{"compound": "rhombohedral Sr3SF3", "space_group": "R-3, #148", "method": "DFT-r2SCAN", "electrons outside the atoms per formula unit": 0.46}
{"compound": "orthorhombic Cd3TeS2", "space_group": "Fdd2, #43", "system": "Te_S defect, under growth conditions most conducive to the defect, on the 8a site at (0, 0, 0.14)", "method": "r2SCAN+rVV10 with HSE06 band edges", "formation energy with Fermi level in mid gap [eV]": 0.06}
{"compound": "hexagonal CrTa3Se6", "space_group": "P6322, #182", "method": "r2SCAN+SOC", "magnetic anisotropy constant [MJ/m³]": -2.32, "magnetic anisotropy energy [meV per magnetic atom]": -2.9, "spin magnetisation [T]": 0.18}
{"compound": "orthorhombic CaIn2S4", "space_group": "Cccm, #66", "system": "Va_In defect", "method": "r2SCAN with HSE06 band edges", "transition level above valence band (+3/+2) [eV]": 0.29, "transition level below conduction band (+3/+2) [eV]": 2.82, "transition level above valence band (+2/+1) [eV]": 0.86, "transition level below conduction band (+2/+1) [eV]": 2.24, "transition level above valence band (+1/-1) [eV]": 1.50, "transition level below conduction band (+1/-1) [eV]": 1.61}
{"compound": "orthorhombic CuC2N3", "space_group": "Cmcm, #63", "system": "shear strain of +1.2% between the [001] and [100] directions", "method": "HSE06+BSE", "binding energy of the lowest direct exciton [eV]": 0.500, "reflectance at 589 nm [%]": 17.36, "refractive index at 589 nm": 2.429}
{"compound": "C13H9FO3", "space_group": "P-1", "method": "r2SCAN+rVV10", "formation energy [eV per atom]": -0.30}
{"compound": "orthorhombic MgReB4", "space_group": "Pbam, #55", "method": "DFT-r2SCAN", "density [g/cm³]": 7.33, "energy above competing phases [meV/atom]": 98, "cohesive energy [eV/atom]": 5.89, "states at Fermi level [per eV per atom]": 0.26}
{"compound": "phenacite-type Li2WO4", "method": "DFT-r2SCAN", "remark": "without LO-TO splitting", "highest zone-center phonon [cm⁻¹]": 958}
{"compound": "MgNb2O6 (100) [Pbcn] on a Bi2MoO6 (120) [Pca21] substrate", "method": "r2SCAN+rVV10 with HSE06 band edges", "valence offset (film less substrate) [eV]": -0.589, "conduction offset (film less substrate) [eV]": 1.55}
{"compound": "tetragonal AuAlTe2", "space_group": "I-42d, #122", "system": "temperature: 300", "method": "Boltzmann equation in r2SCAN", "mean width of the phonons, as a share of their frequency, at 300 K by the Boltzmann equation in r2SCAN [%]": 14.50}
{"compound": "monoclinic IrAgCu2", "space_group": "P2/m, #10", "method": "DFT-HSE06", "calculated band gap [eV]": 0.00}
{"compound": "rhombohedral Ca2GdBiO6", "space_group": "R3, #146", "method": "DFT-r2SCAN", "magnetisation [T]": 0.56}
{"compound": "Be2SeS", "space_group": "P-4m2", "system": "electrons", "method": "r2SCAN+SOC", "highest power factor over relaxation time (300 K) [×10¹⁰ W/(m K² s)]": 3.3, "highest power factor over relaxation time (600 K) [×10¹⁰ W/(m K² s)]": 12, "highest power factor over relaxation time (900 K) [×10¹⁰ W/(m K² s)]": 27}
{"compound": "orthorhombic Sc2Zn", "space_group": "Pnma, #62", "method": "DFT-r2SCAN", "electrons per atom (filled shells, Sc 3d)": 2.0, "band centre from the Fermi level (filled shells, Sc 3d) [eV]": -1.21, "electrons per atom (filled shells, Zn 3d)": 9.9, "band centre from the Fermi level (filled shells, Zn 3d) [eV]": -7.15}
{"compound": "LaC", "space_group": "I4/mmm", "method": "DFT-HSE06", "calculated band gap [eV]": 0.00}
{"compound": "rhombohedral Sc2Ag2Zn15", "space_group": "R-3m, #166", "method": "DFT-r2SCAN", "formation energy [eV per atom]": -0.20}